Computed values

ZnCoYGe2 (space group Pmma, #51) / DFT-r2SCAN / energy above hull: 121 meV/atom / cohesive energy: 4.02 eV/atom / states at Fermi level: 0.31 per eV per atom / unenhanced Sommerfeld coefficient: 3.65 mJ/(mol K²) / density: 7.00 g/cm³
SnPaMn4S8 (space group R3m, #160) / DFT-r2SCAN / energy above hull: 64 meV/atom / cohesive energy: 4.40 eV/atom / states at Fermi level: 0.15 per eV per atom / unenhanced Sommerfeld coefficient: 5.0 mJ/(mol K²) / density: 4.45 g/cm³ / formation energy with spin-orbit coupling: -1.109 eV/atom
AuIr3La8Te4 (space group R-3m, #166) / r²SCAN+rVV10 / energy above hull: 43 meV/atom / cohesive energy: 5.70 eV/atom / states at Fermi level: 0.75 per eV per atom / unenhanced Sommerfeld coefficient: 28.2 mJ/(mol K²) / density: 8.15 g/cm³ / formation energy with spin-orbit coupling: -1.281 eV/atom
ScY2Sb3 (space group C2/m, #12) / r²SCAN+rVV10 / energy above hull: 13 meV/atom / cohesive energy: 4.85 eV/atom / states at Fermi level: 0.12 per eV per atom / unenhanced Sommerfeld coefficient: 1.74 mJ/(mol K²) / density: 5.79 g/cm³ / formation energy with spin-orbit coupling: -1.301 eV/atom
Ba2BiSb2 (space group Immm) / r²SCAN+rVV10 / energy above hull: 0.0 meV/atom / cohesive energy: 3.54 eV/atom / states at Fermi level: 0.43 per eV per atom / unenhanced Sommerfeld coefficient: 5.00 mJ/(mol K²) / density: 6.60 g/cm³ / formation energy with spin-orbit coupling: -1.031 eV/atom
NiAs-type SnIr / DFT-r2SCAN / energy above hull: 0.0 meV/atom / cohesive energy: 5.45 eV/atom / states at Fermi level: 0.37 per eV per atom / unenhanced Sommerfeld coefficient: 1.74 mJ/(mol K²) / density: 13.3 g/cm³ / formation energy with spin-orbit coupling: -0.228 eV/atom
SnHfCuS3 (space group Pmma, #51) / r²SCAN+rVV10 / energy above hull: 106 meV/atom / cohesive energy: 4.90 eV/atom / states at Fermi level: 0.21 per eV per atom / unenhanced Sommerfeld coefficient: 2.94 mJ/(mol K²) / density: 5.99 g/cm³ / formation energy with spin-orbit coupling: -0.976 eV/atom
PdPtBr5 (space group C2/m) / r²SCAN+rVV10 / energy above hull: 73 meV/atom / cohesive energy: 2.85 eV/atom / states at Fermi level: 0.17 per eV per atom / unenhanced Sommerfeld coefficient: 2.80 mJ/(mol K²) / density: 5.41 g/cm³ / formation energy with spin-orbit coupling: -0.275 eV/atom
NiBiTeO6 (space group P-31c, #163) / r²SCAN+U / energy above hull: 8 meV/atom / states at Fermi level: 0.22 per eV per atom / unenhanced Sommerfeld coefficient: 4.59 mJ/(mol K²) / density: 7.24 g/cm³ / formation energy with spin-orbit coupling: -1.159 eV/atom
Ir8MgLa3 (space group R3m, #160) / DFT-r2SCAN / energy above hull: 39 meV/atom / cohesive energy: 6.51 eV/atom / states at Fermi level: 0.87 per eV per atom / unenhanced Sommerfeld coefficient: 24.6 mJ/(mol K²) / density: 14.81 g/cm³ / formation energy with spin-orbit coupling: -0.635 eV/atom
La3N2Br (space group P63/mmc, #194) / DFT-r2SCAN / energy above hull: 0.0 meV/atom / cohesive energy: 5.43 eV/atom / states at Fermi level: 0.41 per eV per atom / unenhanced Sommerfeld coefficient: 5.76 mJ/(mol K²) / density: 6.64 g/cm³
TiZr2Mg (space group P4/mmm, #123) / DFT-r2SCAN / energy above hull: 18 meV/atom / cohesive energy: 4.44 eV/atom / states at Fermi level: 0.87 per eV per atom / unenhanced Sommerfeld coefficient: 8.16 mJ/(mol K²) / density: 4.88 g/cm³
Pt2MnSc (space group Pmmm, #47) / DFT-r2SCAN / energy above hull: 26 meV/atom / cohesive energy: 5.68 eV/atom / states at Fermi level: 0.33 per eV per atom / unenhanced Sommerfeld coefficient: 3.12 mJ/(mol K²) / density: 12.5 g/cm³ / formation energy with spin-orbit coupling: -0.995 eV/atom
RuRh5 (space group Cmmm) / DFT-r2SCAN / energy above hull: 13 meV/atom / cohesive energy: 5.57 eV/atom / states at Fermi level: 1.10 per eV per atom / unenhanced Sommerfeld coefficient: 15.60 mJ/(mol K²) / density: 12.46 g/cm³
RhMnTe (space group F-43m, #216) / DFT-r2SCAN / energy above hull: 31 meV/atom / cohesive energy: 4.10 eV/atom / states at Fermi level: 0.43 per eV per atom / unenhanced Sommerfeld coefficient: 3.06 mJ/(mol K²) / density: 8.20 g/cm³ / formation energy with spin-orbit coupling: -0.439 eV/atom
GaIr2Sc (space group P4/mmm, #123) / DFT-r2SCAN / energy above hull: 11 meV/atom / cohesive energy: 6.14 eV/atom / states at Fermi level: 0.17 per eV per atom / unenhanced Sommerfeld coefficient: 1.60 mJ/(mol K²) / density: 13.79 g/cm³ / formation energy with spin-orbit coupling: -0.836 eV/atom